Simulation summary

Fe5Si3 in P63/mcm, (10-11) surface, ending in Fe over FeSi / r2SCAN meta-GGA / electron work function 4.54 eV